HfCu2Zn3 intermetallic (P6_3/mmc)
functional: DFT-r2SCAN
average QTAIM charge of Hf: 1.61 e
average QTAIM charge of Cu: -0.66 e
average QTAIM charge of Zn: -0.09 e

BaRh2IrGa4 intermetallic (R-3m)
functional: DFT-r2SCAN
average QTAIM charge of Ba: 1.18 e
average QTAIM charge of Rh: -0.81 e
average QTAIM charge of Ir: -0.96 e
average QTAIM charge of Ga: 0.35 e

Mg2AlSn intermetallic (I4/mmm)
functional: DFT-r2SCAN
average QTAIM charge of Mg: 1.48 e
average QTAIM charge of Al: -1.03 e
average QTAIM charge of Sn: -1.94 e

AlGaPd2Co2Mn2 (P-4m2)
functional: DFT-r2SCAN
average QTAIM charge of Mn: 0.70 e
average QTAIM charge of Co: -0.41 e
average QTAIM charge of Pd: -1.32 e
average QTAIM charge of Ga: 0.32 e
average QTAIM charge of Al: 1.75 e

silver copper tin selenide (AgCuSnSe4) (Imma)
functional: DFT-r2SCAN
average QTAIM charge of Ag: 0.34 e
average QTAIM charge of Cu: 0.61 e
average QTAIM charge of Sn: 1.35 e
average QTAIM charge of Se: -0.57 e

Mg2Cu3 (Cmce)
functional: DFT-r2SCAN
average QTAIM charge of Mg: 1.53 e
average QTAIM charge of Cu: -1.02 e

Ca4Zn intermetallic (P-42_1c)
functional: DFT-r2SCAN
average QTAIM charge of Ca: 0.94 e
average QTAIM charge of Zn: -3.36 e

CsGeBrF2 (P2_1/m)
functional: r2SCAN+rVV10
average QTAIM charge of Cs: 0.90 e
average QTAIM charge of Ge: 1.32 e
average QTAIM charge of Br: -0.65 e
average QTAIM charge of F: -0.78 e